Computed values

Within r2SCAN+rVV10, C13H13N3OS (P21, monoclinic) is found to have a hole mass (at 12° from a) of 4.2 m_e, a hole mass (along b) of 5.0 m_e and a hole mass (at 12° from the normal to the ab plane) of 8.8 m_e.

Within r2SCAN+rVV10, against HSE06's band edges, interstitial H (H_{i}) in wurtzite beryllium telluride is found to have a defect's donor level, below the conduction-band bottom of 2.24 eV, a defect's acceptor level, above the valence-band top of 0.66 eV, a defect's deepest level, from the nearer band edge of 0.66 eV and a formation energy of interstitial H⁺ at the valence-band top of 1.74 eV.

Within r²SCAN, Ca4ZnIn2 (R-3m, rhombohedral) is found to have a mean Bader charge (Ca) of 1.30 e, a mean Bader charge (Zn) of -0.96 e and a mean Bader charge (In) of -2.11 e.

Rb2MnSe2S (P-1, triclinic) was studied in r2SCAN+rVV10, where its mean Bader charge (Rb) equals 0.81 e, its mean Bader charge (Mn) equals 1.09 e, its mean Bader charge (Se) equals -0.90 e and its mean Bader charge (S) equals -0.92 e.

Ta10Nb2Ru3 (Cm, monoclinic) was studied in r²SCAN, where its density of states within about 0.4 eV of the Fermi level equals 0.612 states/eV per atom and its energy of mixing from Nb4Ru and Ta4Ru in the R-3m structure equals -16.81 meV/atom.

ZnFe(PO4)2 (P21/m, monoclinic) (temperature: 600 K) was studied in r2SCAN+U (remark: metallic, and in good metals electrons carry most of the heat; the lattice part leaves out scattering by electrons, so may be too high), where its lattice thermal conductivity within one 100 nm grain (a) equals 1.5 W/(m K), its lattice thermal conductivity within one 100 nm grain (b) equals 1.5 W/(m K) and its lattice thermal conductivity within one 100 nm grain (c) equals 1.4 W/(m K).

Within r²SCAN, La2Rh3IrGa4 (P-4m2) is found to have a mean interband ε2 from 800 to 2500 nm of 39.

Within r2SCAN+U, K2Cu(SO4)Cl2 (Pnma) is found to have an electrons per atom (filled shells, Cl 3p) of 5.6, a band centre from the valence band top (filled shells, Cl 3p) of -1.47 eV, an electrons per atom (filled shells, O 2p) of 4.9 and a band centre from the valence band top (filled shells, O 2p) of -3.13 eV.

Within r²SCAN, Sc5TiRu6 (Immm) is found to have a states at the Fermi level of 0.66 per eV per atom.

Within r²SCAN, Nb2VFe5B2 (P4/mbm, tetragonal) (remark: metallic, and in good metals electrons carry most of the heat) is found to have a bulk over shear modulus of 1.34, a longitudinal sound speed of 6.74 km/s, a transverse sound speed of 4.12 km/s, a mean sound speed of 4.55 km/s, a Debye temperature of 609 K and a minimum lattice thermal conductivity of 1.7 W/(m K).

Within r2SCAN+rVV10, Nd5CuBi3 (P63/mcm) is found to have an elastic constant (C11) of 108 GPa, an elastic constant (C12) of 57.1 GPa, an elastic constant (C13) of 34.4 GPa, an elastic constant (C33) of 101 GPa and an elastic constant (C44) of 24.2 GPa.

PdAuAl2 (Fm-3m, cubic) was studied in r²SCAN, where its density of states within about 0.4 eV of the Fermi level equals 0.201 states/eV per atom and its energy relative to the P-3m1 structure equals -96.77 meV/atom.